Calculated properties

TiP2S6 (space group #146) by rVV10 -> unit-cell volume (hexagonal axes) 608.1 Å³, number of atoms in the cell 27
CaO2H2 (space group #62) by PBE -> unit-cell volume 239.2 Å³, number of atoms in the cell 20
TiTcRuSb (space group P42/mmc) by r2SCAN+rVV10 -> unit-cell volume 122.3 Å³, number of atoms in the cell 8
perovskite MnVO3 by r2SCAN -> unit-cell volume (Z = 4) 196.2 Å³